HSE06 with spin–orbit coupling run on AgScF4 [P21/c], electrons finished: Seebeck coefficient at 900 K (doping 1e+18 per cm³) = -578 μV/K, Seebeck coefficient at 900 K (doping 1e+19 per cm³) = -380 μV/K, Seebeck coefficient at 900 K (doping 1e+20 per cm³) = -192 μV/K
r2SCAN with spin–orbit coupling run on WAlB [Cmcm], holes (remark: The undoped crystal's own electrons and holes change the coefficient by 10 μV/K or more up to 10²¹ per cm³ at 300 K, up to 10²¹ at 600 K and up to 10²¹ at 900 K, and the second set's often at heavier doping and lower temperature too. Those values, of which some even have their sign reversed, hang on the overlap, and on giving electrons and holes the same relaxation time. r2SCAN can close a real gap. HSE06 gives these bands no gap) finished: Seebeck coefficient at 900 K (doping 1e+18 per cm³) = -20 μV/K, Seebeck coefficient at 900 K (doping 1e+19 per cm³) = -20 μV/K, Seebeck coefficient at 900 K (doping 1e+20 per cm³) = -20 μV/K, Seebeck coefficient at 900 K (doping 1e+21 per cm³) = -7 μV/K
r2SCAN with spin–orbit coupling run on PdHfSi [Pnma, #62], free carriers (electrons) (remark: The undoped crystal's own electrons and holes change the coefficient by 10 μV/K or more up to 10²⁰ per cm³ at 300 K, up to 10²⁰ at 600 K and up to 10²¹ at 900 K, and the second set's often at heavier doping and lower temperature too. Those values hang on the overlap, and on giving electrons and holes the same relaxation time. HSE06 gives these bands no gap) finished: Seebeck coefficient at 900 K (doping 1e+18 per cm³) = -13 μV/K, Seebeck coefficient at 900 K (doping 1e+19 per cm³) = -15 μV/K, Seebeck coefficient at 900 K (doping 1e+20 per cm³) = -26 μV/K, Seebeck coefficient at 900 K (doping 1e+21 per cm³) = -82 μV/K
HSE06 with spin–orbit coupling run on Zr₃La₄O₁₂ [P-1, #2], free carriers (electrons) finished: Seebeck coefficient at 900 K (doping 1e+18 per cm³) = -716 μV/K, Seebeck coefficient at 900 K (doping 1e+19 per cm³) = -518 μV/K, Seebeck coefficient at 900 K (doping 1e+20 per cm³) = -320 μV/K, Seebeck coefficient at 900 K (doping 1e+21 per cm³) = -126 μV/K
r2SCAN with spin–orbit coupling run on KCuZrSe3 [Cmcm], electrons (remark: The undoped crystal's own electrons and holes change the coefficient by 10 μV/K or more up to 10¹⁹ per cm³ at 600 K and up to 10²⁰ at 900 K, and the second set's often at heavier doping and lower temperature too. Those values hang on the gap, and on giving electrons and holes the same relaxation time. r2SCAN usually makes a gap too narrow. HSE06 gives these bands a gap of 0.96 eV) finished: Seebeck coefficient at 900 K (doping 1e+18 per cm³) = -5 μV/K, Seebeck coefficient at 900 K (doping 1e+19 per cm³) = -159 μV/K, Seebeck coefficient at 900 K (doping 1e+20 per cm³) = -304 μV/K, Seebeck coefficient at 900 K (doping 1e+21 per cm³) = -115 μV/K
r2SCAN with spin–orbit coupling run on CsPO₂F₂ (cesium difluorophosphate) [Pnma, #62], hole carriers (remark: The holes are so heavy that they may hop rather than move in bands, which the calculation assumes) finished: Seebeck coefficient at 900 K (doping 1e+18 per cm³) = 845 μV/K, Seebeck coefficient at 900 K (doping 1e+19 per cm³) = 647 μV/K, Seebeck coefficient at 900 K (doping 1e+20 per cm³) = 448 μV/K, Seebeck coefficient at 900 K (doping 1e+21 per cm³) = 247 μV/K
HSE06 run on AgHoTe₂ [P-42₁m, #113], free carriers (electrons) finished: Seebeck coefficient at 900 K (doping 1e+18 per cm³) = -667 μV/K, Seebeck coefficient at 900 K (doping 1e+19 per cm³) = -469 μV/K, Seebeck coefficient at 900 K (doping 1e+20 per cm³) = -278 μV/K, Seebeck coefficient at 900 K (doping 1e+21 per cm³) = -126 μV/K
HSE06 with spin–orbit coupling run on ZnBaOTe [P6₃mc, #186], hole carriers finished: Seebeck coefficient at 900 K (doping 1e+18 per cm³) = 556 μV/K, Seebeck coefficient at 900 K (doping 1e+19 per cm³) = 359 μV/K, Seebeck coefficient at 900 K (doping 1e+20 per cm³) = 179 μV/K, Seebeck coefficient at 900 K (doping 1e+21 per cm³) = 69 μV/K
HSE06 with spin–orbit coupling run on Y2Si3O3N4 [P-421m], holes finished: Seebeck coefficient at 900 K (doping 1e+18 per cm³) = 717 μV/K, Seebeck coefficient at 900 K (doping 1e+19 per cm³) = 519 μV/K, Seebeck coefficient at 900 K (doping 1e+20 per cm³) = 323 μV/K, Seebeck coefficient at 900 K (doping 1e+21 per cm³) = 142 μV/K
HSE06 run on TbH₂Br [R-3m, #166], hole carriers finished: Seebeck coefficient at 900 K (doping 1e+18 per cm³) = 517 μV/K, Seebeck coefficient at 900 K (doping 1e+19 per cm³) = 319 μV/K, Seebeck coefficient at 900 K (doping 1e+20 per cm³) = 126 μV/K
r2SCAN with spin–orbit coupling run on TiNiGe [Pnma], electrons (remark: The undoped crystal's own electrons and holes change the coefficient by 10 μV/K or more up to 10²⁰ per cm³ at 300 K, up to 10²¹ at 600 K and up to 10²¹ at 900 K, and the second set's often at heavier doping and lower temperature too. Those values hang on the overlap, and on giving electrons and holes the same relaxation time. HSE06 gives these bands no gap) finished: Seebeck coefficient at 900 K (doping 1e+18 per cm³) = -34 μV/K, Seebeck coefficient at 900 K (doping 1e+19 per cm³) = -35 μV/K, Seebeck coefficient at 900 K (doping 1e+20 per cm³) = -39 μV/K, Seebeck coefficient at 900 K (doping 1e+21 per cm³) = -68 μV/K
HSE06 with spin–orbit coupling run on La4N2Se3 [C2/c], electrons finished: Seebeck coefficient at 900 K (doping 1e+18 per cm³) = -664 μV/K, Seebeck coefficient at 900 K (doping 1e+19 per cm³) = -466 μV/K, Seebeck coefficient at 900 K (doping 1e+20 per cm³) = -268 μV/K, Seebeck coefficient at 900 K (doping 1e+21 per cm³) = -79 μV/K
HSE06 with spin–orbit coupling run on LiNbO3-type zinc metatitanate, free carriers (electrons) finished: Seebeck coefficient at 900 K (doping 1e+18 per cm³) = -890 μV/K, Seebeck coefficient at 900 K (doping 1e+19 per cm³) = -692 μV/K, Seebeck coefficient at 900 K (doping 1e+20 per cm³) = -493 μV/K, Seebeck coefficient at 900 K (doping 1e+21 per cm³) = -295 μV/K
r2SCAN with spin–orbit coupling run on Ag₃SiP₇ [P2₁/m, #11], hole carriers (remark: The undoped crystal's own electrons and holes change the coefficient by 10 μV/K or more up to 10¹⁸ per cm³ at 600 K and up to 10¹⁹ at 900 K, and the second set's often at heavier doping and lower temperature too. Those values hang on the gap, and on giving electrons and holes the same relaxation time. r2SCAN usually makes a gap too narrow. HSE06 gives these bands a gap of 0.96 eV) finished: Seebeck coefficient at 900 K (doping 1e+18 per cm³) = 0 μV/K, Seebeck coefficient at 900 K (doping 1e+19 per cm³) = 327 μV/K, Seebeck coefficient at 900 K (doping 1e+20 per cm³) = 262 μV/K, Seebeck coefficient at 900 K (doping 1e+21 per cm³) = 104 μV/K
r2SCAN with spin–orbit coupling run on Pt₄SrAs₆ [C2/c, #15], hole carriers (remark: The undoped crystal's own electrons and holes change the coefficient by 10 μV/K or more up to 10¹⁹ per cm³ at 600 K and up to 10²⁰ at 900 K, and the second set's often at heavier doping and lower temperature too. Those values, of which some even have their sign reversed, hang on the gap, and on giving electrons and holes the same relaxation time. r2SCAN usually makes a gap too narrow. HSE06 gives these bands a gap of 0.49 eV) finished: Seebeck coefficient at 900 K (doping 1e+18 per cm³) = -53 μV/K, Seebeck coefficient at 900 K (doping 1e+19 per cm³) = 36 μV/K, Seebeck coefficient at 900 K (doping 1e+20 per cm³) = 256 μV/K, Seebeck coefficient at 900 K (doping 1e+21 per cm³) = 108 μV/K
r2SCAN with spin–orbit coupling run on Au₂ZnO₄ [I4₁/a, #88], free carriers (electrons) (remark: The undoped crystal's own electrons and holes change the coefficient by 10 μV/K or more up to 10¹⁸ per cm³ at 900 K, and the second set's often at heavier doping and lower temperature too. Those values hang on the gap, and on giving electrons and holes the same relaxation time. r2SCAN usually makes a gap too narrow. HSE06 gives these bands a gap of 2.74 eV) finished: Seebeck coefficient at 900 K (doping 1e+18 per cm³) = -802 μV/K, Seebeck coefficient at 900 K (doping 1e+19 per cm³) = -621 μV/K, Seebeck coefficient at 900 K (doping 1e+20 per cm³) = -423 μV/K, Seebeck coefficient at 900 K (doping 1e+21 per cm³) = -225 μV/K
r2SCAN with spin–orbit coupling run on CdBe4Te5 [I-4m2], holes finished: Seebeck coefficient at 900 K (doping 1e+18 per cm³) = 620 μV/K, Seebeck coefficient at 900 K (doping 1e+19 per cm³) = 423 μV/K, Seebeck coefficient at 900 K (doping 1e+20 per cm³) = 238 μV/K, Seebeck coefficient at 900 K (doping 1e+21 per cm³) = 97 μV/K
HSE06 with spin–orbit coupling run on In₂CuAgTe₄ [I-4, #82], hole carriers finished: Seebeck coefficient at 900 K (doping 1e+18 per cm³) = 496 μV/K, Seebeck coefficient at 900 K (doping 1e+19 per cm³) = 400 μV/K, Seebeck coefficient at 900 K (doping 1e+20 per cm³) = 215 μV/K, Seebeck coefficient at 900 K (doping 1e+21 per cm³) = 86 μV/K
HSE06 with spin–orbit coupling run on Sr2AgCuO4 [P4/mmm], electrons finished: Seebeck coefficient at 900 K (doping 1e+18 per cm³) = 38 μV/K, Seebeck coefficient at 900 K (doping 1e+19 per cm³) = 38 μV/K, Seebeck coefficient at 900 K (doping 1e+20 per cm³) = 37 μV/K, Seebeck coefficient at 900 K (doping 1e+21 per cm³) = 14 μV/K
r2SCAN with spin–orbit coupling run on Ge7Si25 [P1], electrons (remark: The undoped crystal's own electrons and holes change the coefficient by 10 μV/K or more up to 10¹⁹ per cm³ at 900 K, and the second set's often at heavier doping and lower temperature too. Those values hang on the gap, and on giving electrons and holes the same relaxation time. r2SCAN usually makes a gap too narrow. HSE06 gives these bands a gap of 1.04 eV) finished: Seebeck coefficient at 900 K (doping 1e+18 per cm³) = -187 μV/K, Seebeck coefficient at 900 K (doping 1e+19 per cm³) = -432 μV/K, Seebeck coefficient at 900 K (doping 1e+20 per cm³) = -262 μV/K, Seebeck coefficient at 900 K (doping 1e+21 per cm³) = -99 μV/K
r2SCAN with spin–orbit coupling run on HgRb₂O₂ [I4/mmm, #139], free carriers (electrons) finished: Seebeck coefficient at 900 K (doping 1e+18 per cm³) = -764 μV/K, Seebeck coefficient at 900 K (doping 1e+19 per cm³) = -566 μV/K, Seebeck coefficient at 900 K (doping 1e+20 per cm³) = -368 μV/K, Seebeck coefficient at 900 K (doping 1e+21 per cm³) = -177 μV/K
HSE06 with spin–orbit coupling run on Ti₃La₂Na₂O₁₀ [I4/mmm, #139], hole carriers finished: Seebeck coefficient at 900 K (doping 1e+18 per cm³) = 854 μV/K, Seebeck coefficient at 900 K (doping 1e+19 per cm³) = 656 μV/K, Seebeck coefficient at 900 K (doping 1e+20 per cm³) = 457 μV/K, Seebeck coefficient at 900 K (doping 1e+21 per cm³) = 259 μV/K
HSE06 with spin–orbit coupling run on Ge₃As₂Se₆ [R-3m, #166], free carriers (electrons) finished: Seebeck coefficient at 900 K (doping 1e+19 per cm³) = -244 μV/K, Seebeck coefficient at 900 K (doping 1e+20 per cm³) = -239 μV/K
r2SCAN with spin–orbit coupling run on SrLiSbS₃ [P2₁/c, #14], hole carriers finished: Seebeck coefficient at 900 K (doping 1e+18 per cm³) = 716 μV/K, Seebeck coefficient at 900 K (doping 1e+19 per cm³) = 518 μV/K, Seebeck coefficient at 900 K (doping 1e+20 per cm³) = 321 μV/K, Seebeck coefficient at 900 K (doping 1e+21 per cm³) = 135 μV/K
HSE06 with spin–orbit coupling run on SrCF [C2/m, #12], free carriers (electrons) finished: Seebeck coefficient at 900 K (doping 1e+18 per cm³) = -713 μV/K, Seebeck coefficient at 900 K (doping 1e+19 per cm³) = -515 μV/K, Seebeck coefficient at 900 K (doping 1e+20 per cm³) = -319 μV/K, Seebeck coefficient at 900 K (doping 1e+21 per cm³) = -144 μV/K
r2SCAN with spin–orbit coupling run on Zn₂GeSiAs₄ [I-42m, #121], hole carriers (remark: The undoped crystal's own electrons and holes change the coefficient by 10 μV/K or more up to 10¹⁹ per cm³ at 300 K, up to 10²⁰ at 600 K and up to 10²⁰ at 900 K, and the second set's often at heavier doping and lower temperature too. Those values, of which some even have their sign reversed, hang on the overlap, and on giving electrons and holes the same relaxation time. r2SCAN can close a real gap. HSE06 gives these bands a gap of 0.35 eV) finished: Seebeck coefficient at 900 K (doping 1e+18 per cm³) = -29 μV/K, Seebeck coefficient at 900 K (doping 1e+19 per cm³) = -6 μV/K, Seebeck coefficient at 900 K (doping 1e+20 per cm³) = 150 μV/K, Seebeck coefficient at 900 K (doping 1e+21 per cm³) = 112 μV/K
HSE06 with spin–orbit coupling run on IrP₂ (iridium diphosphide) [P2₁/c, #14], free carriers (electrons) finished: Seebeck coefficient at 900 K (doping 1e+18 per cm³) = -615 μV/K, Seebeck coefficient at 900 K (doping 1e+19 per cm³) = -438 μV/K, Seebeck coefficient at 900 K (doping 1e+20 per cm³) = -246 μV/K, Seebeck coefficient at 900 K (doping 1e+21 per cm³) = -101 μV/K
r2SCAN with spin–orbit coupling run on TaAlMg₂N₄ [Pmn2₁, #31], hole carriers finished: Seebeck coefficient at 900 K (doping 1e+18 per cm³) = 829 μV/K, Seebeck coefficient at 900 K (doping 1e+19 per cm³) = 631 μV/K, Seebeck coefficient at 900 K (doping 1e+20 per cm³) = 433 μV/K, Seebeck coefficient at 900 K (doping 1e+21 per cm³) = 240 μV/K
HSE06 with spin–orbit coupling run on Ca₂Ba₂P₂S [I4/mmm, #139], free carriers (electrons) finished: Seebeck coefficient at 900 K (doping 1e+18 per cm³) = -534 μV/K, Seebeck coefficient at 900 K (doping 1e+19 per cm³) = -345 μV/K, Seebeck coefficient at 900 K (doping 1e+20 per cm³) = -165 μV/K
HSE06 run on Sm2(CN2)3 [C2/m], holes finished: Seebeck coefficient at 900 K (doping 1e+18 per cm³) = 766 μV/K, Seebeck coefficient at 900 K (doping 1e+19 per cm³) = 568 μV/K, Seebeck coefficient at 900 K (doping 1e+20 per cm³) = 371 μV/K, Seebeck coefficient at 900 K (doping 1e+21 per cm³) = 180 μV/K
r2SCAN with spin–orbit coupling run on ordered Mg₀.₅Zn₀.₅O [I-42d, #122], hole carriers finished: Seebeck coefficient at 900 K (doping 1e+18 per cm³) = 879 μV/K, Seebeck coefficient at 900 K (doping 1e+19 per cm³) = 681 μV/K, Seebeck coefficient at 900 K (doping 1e+20 per cm³) = 483 μV/K, Seebeck coefficient at 900 K (doping 1e+21 per cm³) = 287 μV/K
r2SCAN with spin–orbit coupling run on Hg2Cr2O8·H2O [C2/c], electrons finished: Seebeck coefficient at 900 K (doping 1e+18 per cm³) = -798 μV/K, Seebeck coefficient at 900 K (doping 1e+19 per cm³) = -599 μV/K, Seebeck coefficient at 900 K (doping 1e+20 per cm³) = -401 μV/K, Seebeck coefficient at 900 K (doping 1e+21 per cm³) = -202 μV/K